DFT-PBEsol predicts that tetragonal ordered Sn₀.₇₅Si₀.₂₅O₂ in P4̄m2 (at 2.5 GPa) has a lowest optical phonon at the zone centre (negative if imaginary) of -224.2 cm⁻¹.
DFT (LDA) predicts that tetragonal Cs₂YbCl₄ in I4/mmm (at 4.5 GPa) has a lowest optical phonon at the zone centre (negative if imaginary) of 49.12 cm⁻¹.
hybrid DFT (HSE06) predicts that rhombohedral CdHfN₂ in R3̄m has a lowest optical phonon at the zone centre (negative if imaginary) of 66.77 cm⁻¹.
DFT-PBEsol predicts that NaS in P-1 has a lowest optical phonon at the zone centre (negative if imaginary) of 109.2 cm⁻¹, a mean lattice thermal conductivity at 300 K of 1.831 W/(m K) and a mean lattice thermal conductivity at 300 K with a single isotope of each element of 1.832 W/(m K).
DFT-PBEsol predicts that monoclinic Ba₂V₃O₉ in P2₁ has a lowest optical phonon at the zone centre (negative if imaginary) of 49.87 cm⁻¹.
DFT-PBEsol gives rhombohedral ScAuS₂ in R3m a lowest optical phonon at the zone centre (negative if imaginary) of -61.26 cm⁻¹.
MACE-MPA-0 (machine-learned potential) predicts that orthorhombic RhCu₅Ir₃ in Imm2 has a lowest optical phonon at the zone centre (negative if imaginary) of 87.86 cm⁻¹.
r2SCAN+D3(BJ) gives trigonal TiPt₂Se₃Te₃ in P3m1 (on the lattice of HfPt2Se3Te3) a lowest optical phonon at the zone centre (negative if imaginary) of 22.00 cm⁻¹.
r2SCAN+D3(BJ) predicts that monoclinic SrBi₂O₄ in C2/m has a lowest optical phonon at the zone centre (negative if imaginary) of 35.17 cm⁻¹.
DFT-PBEsol predicts that cubic PdGaSn in F4̄3m (on the lattice of PdAlSn) has a lowest optical phonon at the zone centre (negative if imaginary) of 139.6 cm⁻¹.
DFT-PBEsol gives hexagonal Hg₃SeTe₂ in P6₃mc (remark: metallic, and in good metals electrons carry most of the heat; the lattice part leaves out scattering by electrons, so may be too high) a lowest optical phonon at the zone centre (negative if imaginary) of 14.55 cm⁻¹ and a lattice thermal conductivity across the c axis at 300 K of 0.775 W/(m K).
DFT-PBEsol gives rhombohedral Ba₃Mg₃AsP₂H₃ in R3 a lowest optical phonon at the zone centre (negative if imaginary) of 72.99 cm⁻¹, a mean electronic relative permittivity of 8.328, a long-wavelength refractive index (mean over directions) of 2.886 and a birefringence (extraordinary less ordinary index) of -0.066.